Calculated properties

formula & space group & theory & remark & result \\
\hline
Ba$_{4}$SbPO & I4mm & r²SCAN with spin–orbit coupling & The undoped crystal's own electrons and holes change the coefficient by 10 μV/K or more up to 10¹⁸ per cm³ at 900 K, and the second set's often at heavier doping and lower temperature too. Those values hang on the gap, and on giving electrons and holes the same relaxation time. r2SCAN usually makes a gap too narrow. HSE06 gives these bands a gap of 1.07 eV & a-axis electrical conductivity per relaxation time σ/τ of the undoped material at 600 K 0.0013 ×10¹⁸ per Ω m s; a-axis electrical conductivity per relaxation time σ/τ of the undoped material at 900 K 0.034 ×10¹⁸ per Ω m s; intrinsic c-axis conductivity per unit relaxation time (σ$_{c}$/τ) at T = 600 K 0.00028 ×10¹⁸ per Ω m s; intrinsic c-axis conductivity per unit relaxation time (σ$_{c}$/τ) at T = 900 K 0.0069 ×10¹⁸ per Ω m s \\
Cu$_{3}$AsSeS$_{3}$ & Cm & HSE06 with spin–orbit coupling & - & σ/τ in the direction of maximum conductivity at zero doping and T = 300 K 0.00080 ×10¹⁸ per Ω m s; σ/τ in the direction of maximum conductivity at zero doping and T = 600 K 0.11 ×10¹⁸ per Ω m s; σ/τ in the direction of maximum conductivity at zero doping and T = 900 K 0.81 ×10¹⁸ per Ω m s; second-largest principal value of intrinsic σ/τ at 300 K 0.00067 ×10¹⁸ per Ω m s; second-largest principal value of intrinsic σ/τ at 600 K 0.11 ×10¹⁸ per Ω m s; second-largest principal value of intrinsic σ/τ at 900 K 0.78 ×10¹⁸ per Ω m s \\
AgHg2InS4 & Cm & r²SCAN with spin–orbit coupling & The undoped crystal's own electrons and holes change the coefficient by 10 μV/K or more up to 10¹⁹ per cm³ at 300 K, up to 10²⁰ at 600 K and up to 10²⁰ at 900 K, and the second set's often at heavier doping and lower temperature too. Those values, of which some even have their sign reversed, hang on the gap, and on giving electrons and holes the same relaxation time. r2SCAN usually makes a gap too narrow. HSE06 gives these bands a gap of 0.68 eV & intrinsic conductivity normalised by the relaxation time τ at 300 K 0.29 ×10¹⁸ per Ω m s; intrinsic conductivity normalised by the relaxation time τ at 600 K 1.3 ×10¹⁸ per Ω m s; intrinsic conductivity normalised by the relaxation time τ at 900 K 2.7 ×10¹⁸ per Ω m s \\
antiperovskite Sr$_{3}$SbN & Pm$\bar{3}$m & r²SCAN with spin–orbit coupling & The undoped crystal's own electrons and holes change the coefficient by 10 μV/K or more up to 10¹⁸ per cm³ at 600 K and up to 10¹⁹ at 900 K, and the second set's often at heavier doping and lower temperature too. Those values, of which some even have their sign reversed, hang on the gap, and on giving electrons and holes the same relaxation time. r2SCAN usually makes a gap too narrow. HSE06 gives these bands a gap of 0.86 eV & intrinsic conductivity normalised by the relaxation time τ at 300 K 9.5e-05 ×10¹⁸ per Ω m s; intrinsic conductivity normalised by the relaxation time τ at 600 K 0.035 ×10¹⁸ per Ω m s; intrinsic conductivity normalised by the relaxation time τ at 900 K 0.33 ×10¹⁸ per Ω m s \\
BeZnSn2As4 & I-42m & HSE06 with spin–orbit coupling & - & a-axis electrical conductivity per relaxation time σ/τ of the undoped material at 600 K 0.0024 ×10¹⁸ per Ω m s; a-axis electrical conductivity per relaxation time σ/τ of the undoped material at 900 K 0.056 ×10¹⁸ per Ω m s; intrinsic c-axis conductivity per unit relaxation time (σ$_{c}$/τ) at T = 600 K 0.0021 ×10¹⁸ per Ω m s; intrinsic c-axis conductivity per unit relaxation time (σ$_{c}$/τ) at T = 900 K 0.049 ×10¹⁸ per Ω m s \\
Sr$_{3}$P$_{4}$ & Fdd2 & HSE06 with spin–orbit coupling & - & intrinsic conductivity normalised by the relaxation time τ at 900 K 0.0014 ×10¹⁸ per Ω m s \\
SrCaZnSb$_{2}$ & Cmc2$_{1}$ & HSE06 with spin–orbit coupling & - & intrinsic conductivity normalised by the relaxation time τ at 300 K 0.00035 ×10¹⁸ per Ω m s; intrinsic conductivity normalised by the relaxation time τ at 600 K 0.053 ×10¹⁸ per Ω m s; intrinsic conductivity normalised by the relaxation time τ at 900 K 0.37 ×10¹⁸ per Ω m s \\
molybdenum tetraphosphide & C2/c & r²SCAN with spin–orbit coupling & The undoped crystal's own electrons and holes change the coefficient by 10 μV/K or more up to 10²⁰ per cm³ at 300 K, up to 10²⁰ at 600 K and up to 10²⁰ at 900 K, and the second set's often at heavier doping and lower temperature too. Those values, of which some even have their sign reversed, hang on the overlap, and on giving electrons and holes the same relaxation time. r2SCAN can close a real gap. HSE06 gives these bands a gap of 0.03 eV & σ/τ in the direction of maximum conductivity at zero doping and T = 300 K 21 ×10¹⁸ per Ω m s; σ/τ in the direction of maximum conductivity at zero doping and T = 600 K 25 ×10¹⁸ per Ω m s; σ/τ in the direction of maximum conductivity at zero doping and T = 900 K 31 ×10¹⁸ per Ω m s; second-largest principal value of intrinsic σ/τ at 300 K 20 ×10¹⁸ per Ω m s; second-largest principal value of intrinsic σ/τ at 600 K 23 ×10¹⁸ per Ω m s; second-largest principal value of intrinsic σ/τ at 900 K 27 ×10¹⁸ per Ω m s \\
WZ indium monoarsenide & - & r²SCAN with spin–orbit coupling & The undoped crystal's own electrons and holes change the coefficient by 10 μV/K or more up to 10¹⁸ per cm³ at 300 K, up to 10¹⁹ at 600 K and up to 10¹⁹ at 900 K, and the second set's often at heavier doping and lower temperature too. Those values, of which some even have their sign reversed, hang on the gap, and on giving electrons and holes the same relaxation time. r2SCAN usually makes a gap too narrow. HSE06 gives these bands a gap of 0.36 eV & a-axis electrical conductivity per relaxation time σ/τ of the undoped material at 300 K 0.093 ×10¹⁸ per Ω m s; a-axis electrical conductivity per relaxation time σ/τ of the undoped material at 600 K 0.56 ×10¹⁸ per Ω m s; a-axis electrical conductivity per relaxation time σ/τ of the undoped material at 900 K 1.3 ×10¹⁸ per Ω m s; intrinsic c-axis conductivity per unit relaxation time (σ$_{c}$/τ) at T = 300 K 0.083 ×10¹⁸ per Ω m s; intrinsic c-axis conductivity per unit relaxation time (σ$_{c}$/τ) at T = 600 K 0.54 ×10¹⁸ per Ω m s; intrinsic c-axis conductivity per unit relaxation time (σ$_{c}$/τ) at T = 900 K 1.3 ×10¹⁸ per Ω m s \\
monoclinic barium bismuth oxide & C2/m & r²SCAN with spin–orbit coupling & The undoped crystal's own electrons and holes change the coefficient by 10 μV/K or more up to 10¹⁸ per cm³ at 300 K, up to 10²⁰ at 600 K and up to 10²⁰ at 900 K, and the second set's often at heavier doping and lower temperature too. Those values, of which some even have their sign reversed, hang on the gap, and on giving electrons and holes the same relaxation time. r2SCAN usually makes a gap too narrow. HSE06 gives these bands a gap of 0.59 eV & intrinsic conductivity normalised by the relaxation time τ at 300 K 0.053 ×10¹⁸ per Ω m s; intrinsic conductivity normalised by the relaxation time τ at 600 K 1.2 ×10¹⁸ per Ω m s; intrinsic conductivity normalised by the relaxation time τ at 900 K 4.3 ×10¹⁸ per Ω m s \\
PdPtS$_{2}$ & Pmmm & r²SCAN with spin–orbit coupling & The undoped crystal's own electrons and holes change the coefficient by 10 μV/K or more up to 10¹⁹ per cm³ at 300 K, up to 10²⁰ at 600 K and up to 10²⁰ at 900 K, and the second set's often at heavier doping and lower temperature too. Those values hang on the gap, and on giving electrons and holes the same relaxation time. r2SCAN usually makes a gap too narrow. HSE06 gives these bands a gap of 0.96 eV & intrinsic conductivity normalised by the relaxation time τ at 300 K 0.083 ×10¹⁸ per Ω m s; intrinsic conductivity normalised by the relaxation time τ at 600 K 1.3 ×10¹⁸ per Ω m s; intrinsic conductivity normalised by the relaxation time τ at 900 K 4.7 ×10¹⁸ per Ω m s \\
Rh$_{2}$WO$_{6}$ & P4$_{2}$/mnm & HSE06 with spin–orbit coupling & - & a-axis electrical conductivity per relaxation time σ/τ of the undoped material at 900 K 0.0073 ×10¹⁸ per Ω m s; intrinsic c-axis conductivity per unit relaxation time (σ$_{c}$/τ) at T = 900 K 0.0072 ×10¹⁸ per Ω m s \\
Cu$_{2}$ZnSiTe$_{2}$Se$_{2}$ & Fmm2 & HSE06 with spin–orbit coupling & - & intrinsic conductivity normalised by the relaxation time τ at 600 K 0.00078 ×10¹⁸ per Ω m s; intrinsic conductivity normalised by the relaxation time τ at 900 K 0.026 ×10¹⁸ per Ω m s \\
Rb$_{2}$Se$_{3}$ & Cmc2$_{1}$ & HSE06 with spin–orbit coupling & - & intrinsic conductivity normalised by the relaxation time τ at 900 K 0.0010 ×10¹⁸ per Ω m s \\
Sr$_{2}$Mg$_{2}$As$_{3}$ & C2/m & HSE06 with spin–orbit coupling & - & intrinsic conductivity normalised by the relaxation time τ at 600 K 0.00049 ×10¹⁸ per Ω m s; intrinsic conductivity normalised by the relaxation time τ at 900 K 0.019 ×10¹⁸ per Ω m s \\
La$_{3}$Au$_{3}$Bi$_{4}$ & I$\bar{4}$3d & r²SCAN with spin–orbit coupling & The undoped crystal's own electrons and holes change the coefficient by 10 μV/K or more up to 10¹⁸ per cm³ at 300 K, up to 10²⁰ at 600 K and up to 10²⁰ at 900 K, and the second set's often at heavier doping and lower temperature too. Those values, of which some even have their sign reversed, hang on the gap, and on giving electrons and holes the same relaxation time. r2SCAN usually makes a gap too narrow. HSE06 gives these bands a gap of 0.49 eV & intrinsic conductivity normalised by the relaxation time τ at 300 K 0.0055 ×10¹⁸ per Ω m s; intrinsic conductivity normalised by the relaxation time τ at 600 K 0.47 ×10¹⁸ per Ω m s; intrinsic conductivity normalised by the relaxation time τ at 900 K 2.3 ×10¹⁸ per Ω m s \\
BTe & R-3m & HSE06 with spin–orbit coupling & - & intrinsic conductivity normalised by the relaxation time τ at 900 K 9.1e-05 ×10¹⁸ per Ω m s \\
AgGeSiP3 & Cm & HSE06 with spin–orbit coupling & - & σ/τ in the direction of maximum conductivity at zero doping and T = 300 K 0.011 ×10¹⁸ per Ω m s; σ/τ in the direction of maximum conductivity at zero doping and T = 600 K 0.77 ×10¹⁸ per Ω m s; σ/τ in the direction of maximum conductivity at zero doping and T = 900 K 4.2 ×10¹⁸ per Ω m s; second-largest principal value of intrinsic σ/τ at 300 K 0.0031 ×10¹⁸ per Ω m s; second-largest principal value of intrinsic σ/τ at 600 K 0.16 ×10¹⁸ per Ω m s; second-largest principal value of intrinsic σ/τ at 900 K 0.70 ×10¹⁸ per Ω m s \\
chalcopyrite AgGaSe2 & I-42d & r²SCAN with spin–orbit coupling & The undoped crystal's own electrons and holes change the coefficient by 10 μV/K or more up to 10¹⁸ per cm³ at 900 K, and the second set's often at heavier doping and lower temperature too. Those values hang on the gap, and on giving electrons and holes the same relaxation time. r2SCAN usually makes a gap too narrow. HSE06 gives these bands a gap of 1.37 eV & intrinsic conductivity normalised by the relaxation time τ at 600 K 0.0015 ×10¹⁸ per Ω m s; intrinsic conductivity normalised by the relaxation time τ at 900 K 0.042 ×10¹⁸ per Ω m s \\
MoO3 & P4/nmm & r²SCAN with spin–orbit coupling & The undoped crystal's own electrons and holes change the coefficient by 10 μV/K or more up to 10²⁰ per cm³ at 300 K, up to 10²⁰ at 600 K and up to 10²¹ at 900 K, and the second set's often at heavier doping and lower temperature too. Those values, of which some even have their sign reversed, hang on the gap, and on giving electrons and holes the same relaxation time. r2SCAN usually makes a gap too narrow. HSE06 gives these bands a gap of 0.82 eV & intrinsic conductivity normalised by the relaxation time τ at 300 K 1.2 ×10¹⁸ per Ω m s; intrinsic conductivity normalised by the relaxation time τ at 600 K 6.8 ×10¹⁸ per Ω m s; intrinsic conductivity normalised by the relaxation time τ at 900 K 13 ×10¹⁸ per Ω m s \\
Zn$_{2}$Ge$_{2}$AsP$_{3}$ & C2 & r²SCAN with spin–orbit coupling & - & intrinsic conductivity normalised by the relaxation time τ at 900 K 0.0037 ×10¹⁸ per Ω m s \\
TaS$_{5}$ & P2$_{1}$/m & r²SCAN with spin–orbit coupling & The undoped crystal's own electrons and holes change the coefficient by 10 μV/K or more up to 10²¹ per cm³ at 300 K, up to 10²¹ at 600 K and up to 10²¹ at 900 K, and the second set's often at heavier doping and lower temperature too. Those values, of which some even have their sign reversed, hang on the overlap, and on giving electrons and holes the same relaxation time. r2SCAN can close a real gap. HSE06 gives these bands no gap & intrinsic conductivity normalised by the relaxation time τ at 300 K 140 ×10¹⁸ per Ω m s; intrinsic conductivity normalised by the relaxation time τ at 600 K 140 ×10¹⁸ per Ω m s; intrinsic conductivity normalised by the relaxation time τ at 900 K 140 ×10¹⁸ per Ω m s \\
CoAsS & Pmn21 & HSE06 with spin–orbit coupling & - & a-axis electrical conductivity per relaxation time σ/τ of the undoped material at 600 K 0.0036 ×10¹⁸ per Ω m s; a-axis electrical conductivity per relaxation time σ/τ of the undoped material at 900 K 0.096 ×10¹⁸ per Ω m s; intrinsic σ/τ along b at 600 K 0.0026 ×10¹⁸ per Ω m s; intrinsic σ/τ along b at 900 K 0.064 ×10¹⁸ per Ω m s; intrinsic c-axis conductivity per unit relaxation time (σ$_{c}$/τ) at T = 600 K 0.0019 ×10¹⁸ per Ω m s; intrinsic c-axis conductivity per unit relaxation time (σ$_{c}$/τ) at T = 900 K 0.050 ×10¹⁸ per Ω m s \\
Ag$_{3}$Sc$_{3}$TiS$_{8}$ & R$\bar{3}$m & r²SCAN with spin–orbit coupling & The undoped crystal's own electrons and holes change the coefficient by 10 μV/K or more up to 10¹⁹ per cm³ at 900 K, and the second set's often at heavier doping and lower temperature too. Those values hang on the gap, and on giving electrons and holes the same relaxation time. r2SCAN usually makes a gap too narrow. HSE06 gives these bands a gap of 1.61 eV & intrinsic conductivity normalised by the relaxation time τ at 600 K 0.0036 ×10¹⁸ per Ω m s; intrinsic conductivity normalised by the relaxation time τ at 900 K 0.12 ×10¹⁸ per Ω m s \\